First-principles data

formula, symmetry, functional, result
chalcopyrite copper indium selenide, -, GGA-PBE, volume of the conventional unit cell 406.8 Å³; number of formula units Z 4; volume per atom 25.42 Å³
tantalum niobium platinum silicide Ta3NbPt4Si4, "Pm, #6", r2SCAN meta-GGA, volume of the conventional unit cell 181.6 Å³; number of formula units Z 1
PdCuSnBi, P3m1, MACE-MPA-0 (machine-learned potential), volume of the conventional unit cell (4 atoms) 85.12 Å³
CrPt8Cu2 intermetallic, "C2/m, #12", r2SCAN meta-GGA, volume of the conventional unit cell (22 atoms) 319.7 Å³
Ag2BGaO4, "Pc, #7", r2SCAN+rVV10, volume of the conventional unit cell (16 atoms) 178.7 Å³
ZnSiS3, P42/mnm, r2SCAN meta-GGA, volume of the conventional unit cell (20 atoms) 443.0 Å³
BSe (boron monoselenide), "P-3m1, #164", PET-MAD-S 1.6+D3(BJ) (machine-learned potential), volume of the conventional unit cell 62.76 Å³; number of atoms in the cell 4
F4O2Rb2S, "I4/mmm, #139", r2SCAN+D3(BJ), volume of the conventional unit cell 291.2 Å³; number of atoms in the cell 18
MnFeCo3Pd3 intermetallic, "C2/m, #12", r2SCAN meta-GGA, volume of the conventional unit cell (16 atoms) 212.1 Å³
barium platinum oxide Ba2PtO2, "R-3m, #166", HSE06 hybrid DFT, "volume of the conventional unit cell (hexagonal axes, 15 atoms) 360.2 Å³; volume per atom 24.01 Å³"
NbRuPtAl intermetallic, "I-4m2, #119", HSE06 hybrid DFT, volume of the conventional unit cell (8 atoms) 119.6 Å³
lithium iridium sulfide LiIrS2, "P-3m1, #164", HSE06 hybrid DFT, volume of the conventional unit cell 63.00 Å³; number of formula units Z 1; volume per atom 15.75 Å³